| Formula | Space group | Case | Functional | Remark | Highest power factor over relaxation time (300 K) [×10¹⁰ W/(m K² s)] | Highest power factor over relaxation time (600 K) [×10¹⁰ W/(m K² s)] | Highest power factor over relaxation time (900 K) [×10¹⁰ W/(m K² s)] |
|---|---|---|---|---|---|---|---|
| lucabindiite (KAs4O6Cl) | - | electrons as charge carriers | HSE06 with spin–orbit coupling | - | 11 | 33 | 51 |
| Cs2PdAs2 | No. 63 | electrons as charge carriers | r2SCAN with spin–orbit coupling | The undoped crystal's own electrons and holes change the coefficient by 10 μV/K or more up to 10¹⁹ per cm³ at 900 K, and the second set's often at heavier doping and lower temperature too. Those values hang on the gap, and on giving electrons and holes the same relaxation time. r2SCAN usually makes a gap too narrow. HSE06 gives these bands a gap of 1.40 eV | 16 | 33 | 45 |
| AgSn2TeS3 | R-3m | holes | r2SCAN with spin–orbit coupling | The undoped crystal's own electrons and holes change the coefficient by 10 μV/K or more up to 10¹⁹ per cm³ at 300 K, up to 10²⁰ at 600 K and up to 10²¹ at 900 K, and the second set's often at heavier doping and lower temperature too. Those values, of which some even have their sign reversed, hang on the gap, and on giving electrons and holes the same relaxation time. r2SCAN usually makes a gap too narrow. HSE06 gives these bands a gap of 0.49 eV | 17 | 26 | 24 |
| Zn5SeS4 | No. 119 | hole transport | r2SCAN with spin–orbit coupling | - | 8.6 | 28 | 51 |